Computed values

[DFT (r2SCAN)] PdNiBa2N (P4/mmm): distance to the convex hull = 52 meV per atom, cohesive energy = 4.06 eV/atom, Fermi-level density of states = 0.35 per eV per atom, Sommerfeld constant without mass enhancement = 4.10 mJ/(mol K²), D_calc = 6.56 g cm⁻³
[r2SCAN+DMFT at 600 K with a fixed double counting] PdTiSi (Pnma): proportion of states on the magnetic ions at the poorer edge of the DMFT band gap, defined as 0 if the gap is absent or set by a broad band = 0.00 %, electronic heat capacity coefficient by DMFT = 0.81 mJ/(mol K²)